First-principles data

| Compound | Space group | Theory | Remark | Result |
|---|---|---|---|---|
| 2H-SiC | P63mc, no. 186 | revPBE | - | volume of the conventional unit cell (Z = 2) 42.76 Å³ |
| orthorhombic Cr2Co3Ir3 | Fmmm, no. 69 | HSE06 | doubtful: the cell isn't fully relaxed | unit cell volume (32 atoms) 434.6 Å³; volume per atom 13.58 Å³ |
| rhombohedral Rb3NbSe3Te | R3m, no. 160 | PET-OMAD-S+D3(BJ) (machine-learned potential) | - | volume of the unit cell (hexagonal axes, 24 atoms) 792.5 Å³ |
| trigonal BaZrAs2O8 | P-3, no. 147 | SevenNet-0 (machine-learned potential) | - | volume of the unit cell 199.8 Å³; number of formula units Z 1 |
| trigonal Cd3HgZn2Se6 | P3m1, no. 156 | PET-MAD-S 1.6 (machine-learned potential) | - | unit cell volume (Z = 1) 323.0 Å³ |
| MgAu3B | Amm2 | MACE-MPA-0 (machine-learned potential) | - | volume of the conventional unit cell 169.9 Å³; number of atoms in the cell 10; volume per atom 16.99 Å³ |
| Ba2RhNbO6 | Fm-3m | r2SCAN | - | unit cell volume 531.2 Å³; number of atoms in the cell 40 |
| hexagonal SrHgO2 | P63/mmc, no. 194 | MACE-MPA-0 (machine-learned potential) | - | volume of the unit cell 169.9 Å³; number of atoms in the cell 8; volume per atom 21.24 Å³ |
| monoclinic Co3NiGe4 | Pm, no. 6 | PBEsol | - | cell volume V (Z = 1) 102.5 Å³ |
| rhombohedral PbSnS2 | R-3m, no. 166 | SevenNet-l3i5 (machine-learned potential) | - | conventional cell volume (hexagonal axes) 312.1 Å³; number of formula units Z 3; volume per atom 26.01 Å³ |
| rhombohedral PbSiSb2 | R3m, no. 160 | LDA | - | unit cell volume (hexagonal axes) 399.1 Å³; number of atoms in the cell 12 |
| orthorhombic HgPb5Bi2 | Pmmm, no. 47 | r²SCAN+rVV10 | - | unit cell volume 241.1 Å³; number of formula units Z 1 |
| cubic Mg2SiSe4 | Fd-3m, no. 227 | r2SCAN | - | volume of the unit cell (56 atoms) 1242 Å³; volume per atom 22.18 Å³ |
| tetragonal LaAc | P4/mmm, no. 123 | r2SCAN | - | conventional cell volume 82.61 Å³; number of formula units Z 1 |
| monoclinic TiGe2O6 | C2, no. 5 | rigid-ion Morse (force field) | - | unit-cell volume (18 atoms) 317.2 Å³; volume per atom 17.62 Å³ |
| scheelite LuNbO4 | I41/a, no. 88 | HSE06 | - | unit cell volume (24 atoms) 286.4 Å³ |
| Cu2CdHfTe4 | P-42m | HSEsol | - | conventional cell volume (8 atoms) 234.1 Å³ |
| CuNi3 | Pm-3m | PBE | - | volume of the unit cell (Z = 1) 44.49 Å³ |
| orthorhombic SrMgPt2Ga4 | Amm2, no. 38 | r2SCAN | - | cell volume V (16 atoms) 302.0 Å³ |
| monoclinic Ge3CO8 | C2, no. 5 | PBEsol | - | unit cell volume (Z = 2) 294.6 Å³ |
| TiW5Al2C4 | P3m1 | PBEsol | - | conventional cell volume (Z = 1) 147.0 Å³ |
| tetragonal Cu4PtAl5 | P4/mmm, no. 123 | r²SCAN-L | - | volume of the unit cell 133.6 Å³; number of atoms in the cell 10; volume per atom 13.36 Å³ |
| orthorhombic VCoGe | Pnma, no. 62 | MACE-MPA-0 (machine-learned potential) | - | volume of the unit cell 155.6 Å³; number of formula units Z 4; volume per atom 12.97 Å³ |
| YInN2 | P4/mmm | PBEsol | - | volume of the unit cell 54.29 Å³; number of formula units Z 1; volume per atom 13.57 Å³ |